Crystal & Space group & Case & Functional & Result \\
\hline
Cr1 Mn8 Ta6 V1 & I4/mmm & - & PBEsol+DMFT & maximum PM-phase persistent d-shell moment 0.467 μB; largest unscreened (instantaneous) d-shell local moment 2.106 μB; quasiparticle mass renormalisation 1.297 \\
LaNiMnGe2 & F222 & - & PBEsol+DMFT & maximum PM-phase persistent d-shell moment 2.919 μB; largest unscreened (instantaneous) d-shell local moment 3.221 μB \\
Fe1 Na1 O3 & R$\bar{3}$ & - & PBEsol+DMFT & maximum PM-phase persistent d-shell moment 2.786 μB; largest unscreened (instantaneous) d-shell local moment 3.063 μB \\
Rh2 Sc1 Zr1 & Fm$\bar{3}$m & (110) slab, 4.6-Å-thick slab & PBEsol+DMFT & maximum PM-phase persistent d-shell moment 0.033 μB; largest unscreened (instantaneous) d-shell local moment 1.201 μB; quasiparticle mass renormalisation 1.032 \\
P2 V1 & C2/m & +1.6% [001] uniaxial strain, lateral dimensions fixed & PBEsol+DMFT & maximum PM-phase persistent d-shell moment 0.059 μB; largest unscreened (instantaneous) d-shell local moment 1.794 μB; quasiparticle mass renormalisation 1.163 \\
Fe2 Mn1 Ni1 & P4/mmm & - & PBEsol+DMFT & maximum PM-phase persistent d-shell moment 1.099 μB; largest unscreened (instantaneous) d-shell local moment 2.172 μB; quasiparticle mass renormalisation 2.323 \\
N3 Ta2 V1 & P6$_3$/mmc & - & PBEsol+DMFT & maximum PM-phase persistent d-shell moment 0.430 μB; largest unscreened (instantaneous) d-shell local moment 1.804 μB; quasiparticle mass renormalisation 1.480 \\
Ni2TeSe6 & P-31m & - & PBEsol+DMFT & maximum PM-phase persistent d-shell moment 0.162 μB; largest unscreened (instantaneous) d-shell local moment 1.089 μB; quasiparticle mass renormalisation 1.195 \\
Ba1 Fe1 N3 & P$\bar{1}$ & - & PBEsol+DMFT & maximum PM-phase persistent d-shell moment 0.555 μB; largest unscreened (instantaneous) d-shell local moment 1.861 μB \\
Hf2Nb2WC5 & R3m & -0.8% biaxial strain in the (0001) plane & PBEsol+DMFT & maximum PM-phase persistent d-shell moment 0.050 μB; largest unscreened (instantaneous) d-shell local moment 1.653 μB; quasiparticle mass renormalisation 1.028 \\
Fe1 Hf5 Mn4 & P4/mmm & - & PBEsol+DMFT & maximum PM-phase persistent d-shell moment 0.674 μB; largest unscreened (instantaneous) d-shell local moment 1.996 μB; quasiparticle mass renormalisation 1.528 \\
Al5 Co2 Ni1 Rh1 Ru1 & Amm2 & - & PBEsol+DMFT & maximum PM-phase persistent d-shell moment 0.199 μB; largest unscreened (instantaneous) d-shell local moment 1.351 μB; quasiparticle mass renormalisation 1.310 \\
Cr1 Cu1 O2 & Cmcm & under an applied pressure of 6 GPa & PBEsol+DMFT & maximum PM-phase persistent d-shell moment 2.854 μB; largest unscreened (instantaneous) d-shell local moment 3.013 μB \\
Cr2 Mn1 Se4 & P$\bar{1}$ & neutral H in an interstitial position (H$_{i}$), simulation box of 28 atoms & PBEsol+DMFT & maximum PM-phase persistent d-shell moment 4.557 μB; largest unscreened (instantaneous) d-shell local moment 4.610 μB \\
Co2IrAl3 & P4/mmm & - & PBEsol+DMFT & maximum PM-phase persistent d-shell moment 0.198 μB; largest unscreened (instantaneous) d-shell local moment 1.334 μB; quasiparticle mass renormalisation 1.453 \\
C6H8Cl2N2Ni & P2/c & - & PBEsol+DMFT & maximum PM-phase persistent d-shell moment 1.526 μB; largest unscreened (instantaneous) d-shell local moment 1.624 μB \\
Ag1 N1 Pd1 Sr2 & P4/mmm & - & PBEsol+DMFT & maximum PM-phase persistent d-shell moment 0.009 μB; largest unscreened (instantaneous) d-shell local moment 0.641 μB; quasiparticle mass renormalisation 1.010 \\
Co1 Mn1 Si2 & C2/m & - & PBEsol+DMFT & maximum PM-phase persistent d-shell moment 0.075 μB; largest unscreened (instantaneous) d-shell local moment 1.713 μB; quasiparticle mass renormalisation 1.208 \\
Hf3Pd2In3 & P-62m & - & PBEsol+DMFT & maximum PM-phase persistent d-shell moment 0.030 μB; largest unscreened (instantaneous) d-shell local moment 0.834 μB; quasiparticle mass renormalisation 1.006 \\
HfTiNi2Si2 & Amm2 & +1.5% biaxial strain in the (001) plane & PBEsol+DMFT & maximum PM-phase persistent d-shell moment 0.087 μB; largest unscreened (instantaneous) d-shell local moment 1.624 μB; quasiparticle mass renormalisation 1.167 \\
Cr4NiGaS8 & F-43m & - & PBEsol+DMFT & maximum PM-phase persistent d-shell moment 3.088 μB; largest unscreened (instantaneous) d-shell local moment 3.315 μB \\
Ba1 S3 V1 & - & (110) film, thickness ≈ 11 Å, O substituted for the outermost S & PBEsol+DMFT & maximum PM-phase persistent d-shell moment 0.774 μB; largest unscreened (instantaneous) d-shell local moment 1.844 μB; quasiparticle mass renormalisation 2.005 \\
Co2 Ga1 Ir2 Mn2 Si1 & P$\bar{4}$m2 & - & PBEsol+DMFT & maximum PM-phase persistent d-shell moment 3.585 μB; largest unscreened (instantaneous) d-shell local moment 3.741 μB \\